DFT results

Sr6GeN2S (P4/mmm) by DFT-PBEsol (remark: doubtful: the gap is so narrow that the bands may be crossed or inverted) -> computed band gap 0.02 eV
Cu2ZnI2Cl4 (P2) by r2SCAN+rVV10 -> computed band gap 0.07 eV